Calculated properties

Q: What does PBEsol give for Ag₆Pd₃Mn₂ (C2/m, monoclinic)?
A: The average distance from Ag to its 12 nearest neighbors is 2.804 angstrom.